Q: What does r2SCAN give for AlSiP [P3m1]?
A: The first-order pressure coefficient of the electronic gap is -22.9 meV/GPa, the computed slope of Eg versus the natural logarithm of volume is 2.08 eV and the hydrostatic bulk modulus is 90.7 GPa.

Q: What does r2SCAN give for Ac2AsH2I [P-3m1]?
A: The first-order pressure coefficient of the electronic gap is 27.3 meV/GPa, the computed slope of Eg versus the natural logarithm of volume is -1.33 eV, the computed slope of the minimum direct gap vs. ln(V/V0) is 1.74 eV and the hydrostatic bulk modulus is 48.6 GPa.

Task: estimate the r2SCAN result for RePr3O7 [Cmcm] (remark: 4f levels left out; 4f moments left out).
Answer: first-order pressure coefficient of the electronic gap -1.7 meV/GPa, computed slope of Eg versus the natural logarithm of volume 0.22 eV, computed slope of the minimum direct gap vs. ln(V/V0) 0.07 eV, logarithmic derivative of the magnetic moment with respect to volume 0.30 and hydrostatic bulk modulus 134 GPa

Q: What does r2SCAN+U give for FeSm3O6 [Cmc2_1] (remark: 4f levels left out; 4f moments left out)?
A: The first-order pressure coefficient of the electronic gap is -5.6 meV/GPa, the computed slope of Eg versus the natural logarithm of volume is 0.80 eV, the computed slope of the minimum direct gap vs. ln(V/V0) is 0.62 eV, the logarithmic derivative of the magnetic moment with respect to volume is 0.01 and the hydrostatic bulk modulus is 142 GPa.

Q: What does r2SCAN give for KSi2BO6 [P212121]?
A: The first-order pressure coefficient of the electronic gap is 86.5 meV/GPa, the computed slope of Eg versus the natural logarithm of volume is -5.28 eV, the computed slope of the minimum direct gap vs. ln(V/V0) is -6.17 eV and the hydrostatic bulk modulus is 61.0 GPa.

Task: estimate the r2SCAN result for SnV4S8 [F-43m].
Answer: first-order pressure coefficient of the electronic gap -14.5 meV/GPa, computed slope of Eg versus the natural logarithm of volume 0.87 eV, computed slope of the minimum direct gap vs. ln(V/V0) 0.61 eV, logarithmic derivative of the magnetic moment with respect to volume 1.04 and hydrostatic bulk modulus 59.9 GPa

Task: estimate the r2SCAN result for Y3ScS6 [R-3].
Answer: first-order pressure coefficient of the electronic gap -10.7 meV/GPa, computed slope of Eg versus the natural logarithm of volume 0.77 eV, computed slope of the minimum direct gap vs. ln(V/V0) 0.47 eV and hydrostatic bulk modulus 72.4 GPa

Task: estimate the r2SCAN+rVV10 result for MnRb2P2S6 [P2_1/c].
Answer: first-order pressure coefficient of the electronic gap -67.6 meV/GPa, computed slope of Eg versus the natural logarithm of volume 1.40 eV, computed slope of the minimum direct gap vs. ln(V/V0) 1.15 eV, logarithmic derivative of the magnetic moment with respect to volume 0.03 and hydrostatic bulk modulus 20.8 GPa

Q: What does r2SCAN give for Bi2CaBa3O9 [Immm]?
A: The first-order pressure coefficient of the electronic gap is 46.7 meV/GPa, the computed slope of Eg versus the natural logarithm of volume is -5.13 eV, the computed slope of the minimum direct gap vs. ln(V/V0) is -5.13 eV and the hydrostatic bulk modulus is 110 GPa.

Task: estimate the r2SCAN+rVV10 result for C7H17EuO11 [P-1].
Answer: first-order pressure coefficient of the electronic gap 32.3 meV/GPa, computed slope of Eg versus the natural logarithm of volume -0.94 eV, computed slope of the minimum direct gap vs. ln(V/V0) -0.81 eV, logarithmic derivative of the magnetic moment with respect to volume 0.11 and hydrostatic bulk modulus 29.1 GPa

Q: What does r2SCAN give for AgOF [P-1]?
A: The first-order pressure coefficient of the electronic gap is -48.7 meV/GPa, the computed slope of Eg versus the natural logarithm of volume is 0.88 eV, the logarithmic derivative of the magnetic moment with respect to volume is 0.09 and the hydrostatic bulk modulus is 18.0 GPa.

Q: What does r2SCAN give for Gd11Y5O24 [C2]?
A: The first-order pressure coefficient of the electronic gap is 13.5 meV/GPa, the computed slope of Eg versus the natural logarithm of volume is -1.94 eV, the computed slope of the minimum direct gap vs. ln(V/V0) is -2.19 eV, the logarithmic derivative of the magnetic moment with respect to volume is 0.02 and the hydrostatic bulk modulus is 143 GPa.

Q: What does r2SCAN+rVV10 give for C7H12Cl6N6O6 [C2]?
A: The first-order pressure coefficient of the electronic gap is -120 meV/GPa, the computed slope of Eg versus the natural logarithm of volume is 1.97 eV, the computed slope of the minimum direct gap vs. ln(V/V0) is 1.91 eV and the hydrostatic bulk modulus is 16.4 GPa.

Task: estimate the r2SCAN+rVV10 result for C16H12Ag2N8 [P-1].
Answer: first-order pressure coefficient of the electronic gap -124 meV/GPa, computed slope of Eg versus the natural logarithm of volume 1.58 eV, computed slope of the minimum direct gap vs. ln(V/V0) 1.58 eV and hydrostatic bulk modulus 12.7 GPa

Q: What does r2SCAN+U give for WZrBa2O6 [I4/mmm]?
A: The first-order pressure coefficient of the electronic gap is -18.0 meV/GPa, the computed slope of Eg versus the natural logarithm of volume is 3.10 eV, the computed slope of the minimum direct gap vs. ln(V/V0) is 2.69 eV, the logarithmic derivative of the magnetic moment with respect to volume is 0.43 and the hydrostatic bulk modulus is 172 GPa.

Task: estimate the r2SCAN result for Al2Ga2Bi2O9 [Pbam].
Answer: first-order pressure coefficient of the electronic gap -23.0 meV/GPa, computed slope of Eg versus the natural logarithm of volume 2.67 eV, computed slope of the minimum direct gap vs. ln(V/V0) 2.67 eV and hydrostatic bulk modulus 116 GPa

Q: What does r2SCAN give for Sr2Sb2O7 [Imma]?
A: The first-order pressure coefficient of the electronic gap is 52.8 meV/GPa, the computed slope of Eg versus the natural logarithm of volume is -7.86 eV, the computed slope of the minimum direct gap vs. ln(V/V0) is -8.40 eV and the hydrostatic bulk modulus is 149 GPa.

Q: What does r2SCAN+rVV10 give for Cd4SeS3 [R3m]?
A: The first-order pressure coefficient of the electronic gap is 33.8 meV/GPa, the computed slope of Eg versus the natural logarithm of volume is -2.04 eV, the computed slope of the minimum direct gap vs. ln(V/V0) is -2.04 eV and the hydrostatic bulk modulus is 60.5 GPa.

Task: estimate the r2SCAN result for HfPtSr2O6 [P2_1/c].
Answer: first-order pressure coefficient of the electronic gap 22.3 meV/GPa, computed slope of Eg versus the natural logarithm of volume -4.03 eV, computed slope of the minimum direct gap vs. ln(V/V0) -4.01 eV and hydrostatic bulk modulus 181 GPa

Task: estimate the r2SCAN+U result for SnMnY2O6 [R3].
Answer: first-order pressure coefficient of the electronic gap -11.5 meV/GPa, computed slope of Eg versus the natural logarithm of volume 1.51 eV, computed slope of the minimum direct gap vs. ln(V/V0) 1.51 eV, logarithmic derivative of the magnetic moment with respect to volume 0.04 and hydrostatic bulk modulus 131 GPa

Q: What does r2SCAN give for MnLaN3 [P-1]?
A: The first-order pressure coefficient of the electronic gap is -29.9 meV/GPa, the computed slope of Eg versus the natural logarithm of volume is 2.69 eV, the computed slope of the minimum direct gap vs. ln(V/V0) is 2.39 eV, the logarithmic derivative of the magnetic moment with respect to volume is 1.07 and the hydrostatic bulk modulus is 90.1 GPa.

Task: estimate the r2SCAN+U+rVV10 result for CoCl2·2H2O [C2/m].
Answer: first-order pressure coefficient of the electronic gap -8.0 meV/GPa, computed slope of Eg versus the natural logarithm of volume 0.19 eV, computed slope of the minimum direct gap vs. ln(V/V0) 0.00 eV, logarithmic derivative of the magnetic moment with respect to volume 0.01 and hydrostatic bulk modulus 24.1 GPa

Q: What does r2SCAN give for AgBF4 [Cmcm]?
A: The first-order pressure coefficient of the electronic gap is 4.3 meV/GPa, the computed slope of Eg versus the natural logarithm of volume is -0.14 eV and the hydrostatic bulk modulus is 32.2 GPa.

Q: What does r2SCAN give for GaRbPH [P3m1]?
A: The first-order pressure coefficient of the electronic gap is 95.2 meV/GPa, the computed slope of Eg versus the natural logarithm of volume is -3.57 eV, the computed slope of the minimum direct gap vs. ln(V/V0) is -3.57 eV and the hydrostatic bulk modulus is 37.5 GPa.